| Crystal | Space group | Method | Result |
|---|---|---|---|
| Ba8AuP5 | I-4 | r2SCAN+rVV10 | unit cell volume 927.9 Å³; number of formula units Z 2 |
| HfTi5N6 | P-6m2 | PBEsol | volume of the unit cell 116.0 Å³; number of atoms in the cell 12; volume per atom 9.666 Å³ |
| HfC (hafnium(IV) carbide) | P63/mmc | PET-MAD-S 1.6 (machine-learned potential) | volume of the unit cell (4 atoms) 59.68 Å³; volume per atom 14.92 Å³ |
| Fe4P3 | C2/m | r2SCAN | conventional cell volume 327.0 Å³; number of atoms in the cell 28 |
| NbNO | I41md | AM05 | unit-cell volume 157.3 Å³; number of formula units Z 4; volume per atom 13.11 Å³ |
| Heusler Ru2TiSn | - | HSE06+D3 | cell volume V 231.8 Å³; number of atoms in the cell 16; volume per atom 14.49 Å³ |
| NiV2Se5 | Cmcm | r2SCAN+rVV10 | unit cell volume 647.4 Å³; number of atoms in the cell 32 |
| Co5Al6 | Immm | r2SCAN | volume of the unit cell (Z = 2) 266.8 Å³ |
| ordered Sc0.8Al0.2N | R-3m | SevenNet-l3i5 (machine-learned potential) | volume of the conventional unit cell (hexagonal axes) 327.0 Å³; number of atoms in the cell 30 |
| HfTa2W8 | C2/m | HSEsol | volume of the unit cell 356.6 Å³; number of formula units Z 2; volume per atom 16.21 Å³ |
| V2AlO4 | Fd-3m | PBE | unit cell volume 552.9 Å³; number of atoms in the cell 56 |
| TcMnSb | Cm | r2SCAN | cell volume (12 atoms) 220.9 Å³ |
| Fr2KSb | P4/nmm | r2SCAN+rVV10 | volume of the conventional unit cell 361.3 Å³; number of formula units Z 2; volume per atom 45.16 Å³ |
| Cu2GeSe3 (copper germanium selenide) | Cc | r2SCAN | unit cell volume 517.1 Å³; number of atoms in the cell 24; volume per atom 21.55 Å³ |
| Lu2Pd2Pb | P4/mbm | PBEsol | cell volume V (Z = 2) 208.4 Å³ |
| LiKSO4 | I-4 | PBEsol | unit cell volume (Z = 2) 220.4 Å³ |
| Li5ReO6 | C2/m | SevenNet-0 (machine-learned potential) | volume of the conventional unit cell 216.6 Å³; number of formula units Z 2; volume per atom 9.023 Å³ |
| ordered Ta0.6Nb0.4C | Immm | r2SCAN+rVV10 | unit cell volume (20 atoms) 222.1 Å³ |
| SrHfCO | P3m1 | PBEsol | cell volume (4 atoms) 73.09 Å³ |
| MgZn2Si2GeP6 | Cm | PBEsol | unit cell volume 479.3 Å³; number of atoms in the cell 24; volume per atom 19.97 Å³ |
| MgTi3Ta2N6 | C2/m | PBEsol | cell volume 233.5 Å³; number of formula units Z 2 |
| orthorhombic lead dibromide | - | PET-OMAD-S (machine-learned potential) | unit-cell volume (Z = 4) 359.8 Å³ |
| SrAgSi | I-4m2 | HSE12s | unit cell volume 307.6 Å³; number of atoms in the cell 12 |
| Li6CS | P-6m2 | AM05 | conventional cell volume (8 atoms) 97.84 Å³ |